According to r²SCAN+U, InMnAgCl6 in P42nm has a magnetization M of 0.00 μB/atom.
At the optB86b-vdW level, Ni3MnTe4 in P-43m (remark: not the ground state) shows a magnetization M of 0.28 μB/atom.
At the r²SCAN level, Mn2Ga6P in P21212 shows a magnetization M of 0.00 μB/atom.
According to PBEsol, a (001)-oriented surface of AlNi5 in Pmmn (film thickness 9.9 Å) has a magnetization M of 0.26 μB/atom.
According to r²SCAN, Sc2Co2Pd2CdIn in P4mm has a magnetization M of 0.00 μB/atom.
At the r²SCAN+U level, Ir4NiCa15O24 in P2 shows a magnetization M of 0.05 μB/atom.
At the r²SCAN level, Sc3CAs in Cmcm shows a magnetization M of 0.00 μB/atom.
At the r²SCAN+U+rVV10 level, KNiRuCl6 in P312 shows a magnetization M of 0.00 μB/atom.